Simulation summary

Task: estimate the r2SCAN+U result for VUSrO6 (space group P312).
Answer: electron mass (in the ab plane) 3.5 m_e and electron mass (along c) 10 m_e

Q: What does SevenNet-l3i5 (machine-learned potential) give for PdNi5 (space group R32)?
A: The volume is 11.7 Å³/atom.

Task: estimate the r2SCAN+rVV10 with HSE06 band edges result for Br on Se's site in Mg4TeSe3 (space group R3m) (site 3a at 0 0 0.55).
Answer: transition level above valence band (+1/0) 2.39 eV and transition level below conduction band (+1/0) 0.06 eV

Task: estimate the r2SCAN result for AuPd2Se3 (space group P-3m1).
Answer: unscreened plasma energy of free electrons 2.97 eV, least unscreened plasma energy over polarisations 2.19 eV, lowest plasmon 18.22 eV, plasmonic quality −ε1/ε2 at 633 nm 0.07, sunlight absorbed by an opaque piece 40 % and daylight through a 10 nm film 17 %